Calculated properties

TiV2 (space group #194)
functional: DFT (r2SCAN)
unscreened free-electron (Drude) plasma energy: 2.62 eV
unscreened plasma energy (minimum over polarisation directions): 2.19 eV
position of the lowest plasmon resonance: 10.28 eV
−Re(ε)/Im(ε) at a wavelength of 633 nm: 0.11
solar-weighted absorptance of an optically thick sample: 37 %
visible light transmittance of a 10 nm film: 14 %

CrNi2O8W (space group #38), (010)-oriented surface
functional: DFT (r2SCAN)
specific surface energy: 0.95 J/m²

VPtSe2Te2 (space group P3m1)
functional: PBEsol+DMFT
maximum dynamically screened moment of a d shell in the paramagnetic state: 1.746 Bohr magnetons
maximum equal-time d-shell moment: 2.375 Bohr magnetons
m*/m_band: 2.936

Ni2P2Sc (space group #139), Sc_Ni^{×}, 25-atom supercell, referenced to the pure elements
functional: hybrid DFT (HSE06)
remark: doubtful: it includes the strain energy of another functional's geometry
E_form: 2.04 eV

Ag2Cl6Te (space group #148)
functional: HSE06+BSE
Eb (lowest direct exciton): 0.894 eV
optical gap (lowest bright exciton): 2.696 eV
refractive index at λ = 589 nm from the Bethe–Salpeter equation: 2.390

Au3Sn2Ge2 (space group C2/m)
functional: DFT (r2SCAN)
spectral width of the hyperbolic regime: 0.00 eV
interband ε2 averaged over 800–2500 nm: 72

AlCuSc4Te8 (space group #111)
functional: DFT (r2SCAN)
directionally averaged hole effective mass (harmonic mean): 1.234 m₀

InLaPt4 (space group #65)
functional: DFT (r2SCAN)
EFG tensor eigenvalue Vzz for La: 15.2 ×10²¹ V/m²
quadrupole asymmetry parameter for lanthanum: 0.37
magnitude of the La quadrupole coupling constant: 75.9 MHz
max. NQR freq. (La): 16.0 MHz
EFG tensor eigenvalue Vzz for In: -13.5 ×10²¹ V/m²
quadrupole asymmetry parameter for indium: 0.72

B2CEuNi2 (space group #139)
functional: DFT (r2SCAN)
Drude plasma energy ħΩ_p: 3.14 eV
root mean square (RMS) electron velocity on the Fermi surface: 2.68 ×10⁵ m/s
ρ·λ: 15.5 ×10⁻¹⁶ Ω m²
ħω_p,min: 2.83 eV
largest intraband plasma frequency: 3.29 eV
resistivity–mean free path product along the best axis: 13.7 ×10⁻¹⁶ Ω m²

monolayer ZrS2 on Sn(101)
functional: r²SCAN+rVV10
work per unit area to rigidly separate the interface: 0.476 J/m²
interlayer spacing at the contact: 2.77 angstrom
work function Φ of the contact: 4.29 eV
change in E_vac after adding the 2D layer: 1.00 eV

HfNiGe (space group Pnma)
functional: DFT-PBEsol
V/N: 14.9 Å³/atom

Mg2Y4MnCrB2 (space group I4/mmm)
functional: hybrid DFT (HSE06)
V/N: 22.5 Å³/atom

Mn2Pd5Pt5 (space group #12)
functional: DFT (r2SCAN)
density of states at the Fermi energy: 0.83 per eV per atom

BiCaSc (space group #129), (001)-oriented surface
functional: DFT (r2SCAN)
specific surface energy: 0.42 J/m²

amorphous Ge29Te31S24Se16
functional: r²SCAN+rVV10
remark: a learned potential made the glass
ρ: 4.324 g/cm3
Young's modulus (Y): 18.925 GPa
⟨CN⟩: 2.587
mean nearest-neighbour bond distance: 2.441 angstrom
energy of formation: -0.124 eV/atom

AgAl4Y2Zn3 (space group #115)
functional: DFT (r2SCAN)
shear modulus: 45.8 GPa
Young's modulus (Y): 117 GPa
Poisson's ratio (μ): 0.28
mass density: 5.26 g/cm3
incompressibility K: 86.3 GPa
elastic anisotropy (universal index): 0.44